InGa3Sb4 in P-43m by a learned potential, on slabs that it relaxed and DFT didn't -> weighted surface energy ⟨γ⟩ from the Wulff construction (slabs optimised with an ML potential, not with DFT) 0.67 J m⁻², percentage area of the dominant form in the equilibrium habit, from slabs optimised with a machine-learned interatomic potential and not DFT 90 %, flatness of the equilibrium crystal shape from slabs relaxed with a machine-learning potential rather than DFT 1, elongation of the Wulff construction from slabs optimized with a machine learning interatomic potential but not with DFT 1, Wulff particle sphericity Ψ (surface slabs relaxed by a machine-learning force field, not DFT) 0.93